{"formula": "Rh3In", "sg": "Pm-3m", "xc": "HSE06", "average volume per atom [Å³ per atom]": 14.9}